1. MoMnCo2 (space group Fm-3m): r²SCAN+SOC Mo orbital magnetic moment (spin quantization axis along a) -0.009 μB, Mn orbital magnetic moment (spin quantization axis along a) 0.011 μB, Co orbital magnetic moment (spin quantization axis along a) 0.051 μB
2. RhSc₂Ge (space group No. 11): r²SCAN (remark: metallic, and in good metals electrons carry most of the heat) bulk/shear modulus ratio 2.44, longitudinal wave velocity 5.11 km/s, shear-wave speed c_s 2.63 km/s, v_m 2.95 km/s, Debye temperature 333 K, minimum lattice thermal conductivity κ_min 0.83 W/(m K)